First-principles data

orthorhombic SrGd₂O₄(001)/orthorhombic silver(III) oxide (010)
functional: r2SCAN+rVV10 with HSE06 band edges
remark: 4f levels left out
ΔE_v (film relative to the substrate): -0.03 eV
ΔE_c (film relative to the substrate): 3.36 eV

hexagonal indium nitride (112̄0)/orthorhombic strontium zirconate (010)
functional: r2SCAN+rVV10 with HSE06 band edges
ΔE_v (film relative to the substrate): 1.67 eV
ΔE_c (film relative to the substrate): -2.95 eV

rhombohedral lanthanum aluminate (101̄4)/tetragonal copper indium sulfide (110)
functional: r2SCAN+rVV10 with HSE06 band edges
ΔE_v (film relative to the substrate): -2.51 eV
ΔE_c (film relative to the substrate): 1.54 eV

hafnium oxide (011) (Pbca)/monoclinic Mg₃P₂O₈(011)
functional: r2SCAN+rVV10 with HSE06 band edges
ΔE_v (film relative to the substrate): 0.54 eV
ΔE_c (film relative to the substrate): -0.69 eV

cubic scandium fluoride (100)/cubic zinc gallate (100)
functional: r2SCAN+rVV10 with HSE06 band edges
ΔE_v (film relative to the substrate): -2.06 eV
ΔE_c (film relative to the substrate): 2.31 eV

silica(001) (P4₃2₁2)/monoclinic Ga₄GeO₈(201̄)
functional: r2SCAN+rVV10 with HSE06 band edges
ΔE_v (film relative to the substrate): -0.51 eV
ΔE_c (film relative to the substrate): 2.84 eV

orthorhombic lead(II) oxide (100)/cubic indium arsenide (110)
functional: r2SCAN+rVV10 with HSE06 band edges
ΔE_v (film relative to the substrate): -0.60 eV
ΔE_c (film relative to the substrate): 2.01 eV

silica(110) (I4̄2d)/hexagonal zinc sulfide (0001)A [4H polytype]
functional: r2SCAN+rVV10 with HSE06 band edges
ΔE_v (film relative to the substrate): -2.04 eV
ΔE_c (film relative to the substrate): 2.35 eV
experimental value: the interface of SiO2 with ZnS: valence band offset 2.8 eV (ZnS's edge is the higher, (111) face)

rhombohedral AgScO₂(0001)/orthorhombic AlInN₂(010) [wurtzite (10-10)]
functional: r2SCAN+rVV10 with HSE06 band edges
ΔE_v (film relative to the substrate): 0.527 eV
ΔE_c (film relative to the substrate): 1.53 eV

tetragonal InGaP₂(100) [zincblende (110)]/cubic calcium oxide (100)
functional: r2SCAN+rVV10 with HSE06 band edges
ΔE_v (film relative to the substrate): 2.06 eV
ΔE_c (film relative to the substrate): -1.47 eV

cubic zinc gallate (110)/tetragonal AlInP₂(112) [zincblende (110)]
functional: r2SCAN+rVV10 with HSE06 band edges
ΔE_v (film relative to the substrate): -2.63 eV
ΔE_c (film relative to the substrate): -0.40 eV

pyrochlore gadolinium titanate (100)/scheelite-type hafnium germanate (001)
functional: r2SCAN+rVV10 with HSE06 band edges
remark: 4f levels left out
ΔE_v (film relative to the substrate): -0.491 eV
ΔE_c (film relative to the substrate): -2.24 eV